Calculated properties

Co3Ni12Ir (space group P4/mmm)
functional: DFT-r2SCAN
energy above hull: 31 meV/atom
cohesive energy: 4.80 eV/atom
states at Fermi level: 1.08 per eV per atom
unenhanced Sommerfeld coefficient: 40.6 mJ/(mol K²)
density: 10.22 g/cm³
formation energy with spin-orbit coupling: 0.017 eV/atom